Ga<sub>4</sub>SiO<sub>8</sub> (C2/m) by GFN1-xTB (tight binding) (remark: doubtful: it relaxed to a cell whose proportions differ from the given one's by over 8%) -> unit cell volume (26 atoms) 310.6 Å³
Nb4Os2B3 (Pmma) by r²SCAN -> unit-cell volume (18 atoms) 229.7 Å³, volume per atom 12.76 Å³
AuHgS (Cmcm) by PET-OMAD-S (machine-learned potential) (remark: doubtful: it relaxed to a cell whose proportions differ from the given one's by over 8%) -> cell volume 283.5 Å³, number of atoms in the cell 12
Sc<sub>2</sub>TiN<sub>3</sub> (Cmcm) by SevenNet-0 (machine-learned potential) -> cell volume V (24 atoms) 259.2 Å³
Ag<sub>2</sub>Ga<sub>2</sub>S<sub>3</sub>Te (C2) by GGA-PBEsol -> unit cell volume 366.4 Å³, number of formula units Z 2
Sr3Pd2Zn (Pnma) by r²SCAN -> volume of the conventional unit cell 694.1 Å³, number of formula units Z 4
GeSi<sub>2</sub> (C2/m) by GFN1-xTB (tight binding) -> cell volume 547.4 Å³, number of formula units Z 8
SrPdCuAsSb (P4/nmm) by r²SCAN -> unit cell volume 211.1 Å³, number of atoms in the cell 10, volume per atom 21.11 Å³
YCo<sub>3</sub>B<sub>2</sub> (P6/mmm) by r2SCAN+D3 -> unit cell volume (6 atoms) 63.66 Å³
PtN (F-43m) by r²SCAN -> cell volume 106.5 Å³, number of formula units Z 4
iodic anhydride (I<sub>2</sub>O<sub>5</sub>) (Fdd2) by r2SCAN+D4 -> volume of the unit cell 905.5 Å³, number of formula units Z 8
Co<sub>2</sub>GeSi (Pmn2<sub>1</sub>) by PET-OMat-S (machine-learned potential) -> cell volume V (8 atoms) 99.99 Å³, volume per atom 12.50 Å³
AlB<sub>3</sub>N<sub>2</sub>As<sub>2</sub> (Pmm2) by rev-vdW-DF2 -> cell volume V 109.1 Å³, number of formula units Z 1
Th<sub>3</sub>WN<sub>6</sub> (P1) by r²SCAN -> unit-cell volume (10 atoms) 149.2 Å³, volume per atom 14.92 Å³
thortveitite-type indium pyrosilicate by MACE-MPA-0 (machine-learned potential) -> conventional cell volume 273.7 Å³, number of formula units Z 2
ZrRhGe (P-62m) by r²SCAN -> conventional cell volume (9 atoms) 152.5 Å³
tantalum diboride (TaB<sub>2</sub>) (Cmmm) by GGA-PBE -> unit cell volume 55.41 Å³, number of atoms in the cell 6
silicon(IV) selenide (SiSe<sub>2</sub>) (P-3m1) by PET-OMat-S+D3(BJ) (machine-learned potential) -> cell volume V (3 atoms) 64.34 Å³
K₂WBr₆ (I4/m) by r2SCAN+rVV10 -> volume of the conventional unit cell 546.3 Å³, number of atoms in the cell 18, volume per atom 30.35 Å³
Ni8Zn5HgGe2 (Cmmm) by r²SCAN -> unit cell volume 392.3 Å³, number of formula units Z 2
Co<sub>2</sub>AgAl<sub>3</sub> (P4/mmm) by r²SCAN -> conventional cell volume 77.56 Å³, number of atoms in the cell 6
Ba<sub>2</sub>NpO<sub>2</sub>N<sub>2</sub> (I4/mmm) by r²SCAN -> volume of the unit cell (14 atoms) 248.4 Å³
ZrCuSiAs-type LaZnAsO (P4/nmm) by r2SCAN+rVV10 -> conventional cell volume (8 atoms) 149.9 Å³, volume per atom 18.74 Å³
chromous orthosilicate (Cr<sub>2</sub>SiO<sub>4</sub>) (Fddd) by r2SCAN+rVV10 -> unit cell volume 599.8 Å³, number of formula units Z 8
Ti<sub>3</sub>VO<sub>8</sub> (C222) by r2SCAN+U -> conventional cell volume 275.0 Å³, number of formula units Z 2
TiZrSnS<sub>6</sub> (Cm) by MACE-MPA-0+D3(BJ) (machine-learned potential) -> unit cell volume 379.0 Å³, number of atoms in the cell 18
WSn<sub>3</sub>S<sub>2</sub>Se<sub>6</sub> (P3m1) by rev-vdW-DF2 -> unit cell volume 288.9 Å³, number of formula units Z 1
Sr4LaFe4CrO15 (Cm) by r2SCAN+U -> cell volume (50 atoms) 584.0 Å³, volume per atom 11.68 Å³
NaBaFeF<sub>5</sub> (I4/mmm) by r²SCAN -> cell volume (Z = 4) 455.4 Å³
CH<sub>3</sub>N<sub>3</sub>O<sub>2</sub>S (P-1) by r2SCAN+D3(BJ)-ATM -> volume of the unit cell (Z = 2) 224.5 Å³
RuCoSi<sub>4</sub> (R-3m) by GGA-PBE -> unit cell volume (hexagonal axes) 251.3 Å³, number of formula units Z 3
Cu2SbPS8 (C2) by r2SCAN+D3(BJ) -> unit cell volume 589.9 Å³, number of formula units Z 2